Calculated properties

lanthanum oxybromide (P4/nmm) was studied in r²SCAN+D4, where its ΔH<sub>f</sub> equals -3.3 eV/atom.
Within PBE+U, inverse spinel nickel manganite (Imma) is found to have a ΔH<sub>f</sub> of -1.7 eV/atom.